DFT results

Task: estimate the r2SCAN result for CaPd<sub>3</sub> (space group P6<sub>3</sub>/mmc, No. 194).
Answer: cell volume V (Z = 4) 276.0 Å³

Q: What does rVV10 give for CsVO<sub>3</sub> (space group Pbcm, No. 57)?
A: The cell volume V (Z = 4) is 382.0 Å³ and the volume per atom is 19.10 Å³.

Task: estimate the LDA result for MgY<sub>2</sub>B<sub>6</sub> (space group P6/mmm, No. 191).
Answer: cell volume V (Z = 1) 97.52 Å³

Task: estimate the r2SCAN result for Sc2PtRh7In6 (space group Pm).
Answer: cell volume V 265.0 Å³ and number of formula units Z 1

Q: What does r2SCAN+rVV10 give for Cs<sub>2</sub>(N<sub>3</sub>)Br (space group P4/mbm, No. 127)?
A: The cell volume V is 319.8 Å³ and the number of formula units Z is 2.

Task: estimate the PBE+D3(BJ) result for ε-InSe (space group P-6m2, No. 187).
Answer: cell volume V 232.1 Å³, number of atoms in the cell 8 and volume per atom 29.02 Å³

Task: estimate the PBEsol result for TiNiGe (space group Pnma).
Answer: cell volume V 162.2 Å³ and number of atoms in the cell 12

Q: What does PBEsol give for RbK2ScBr6 (space group R3)?
A: The cell volume V (hexagonal axes) is 1104 Å³ and the number of atoms in the cell is 30.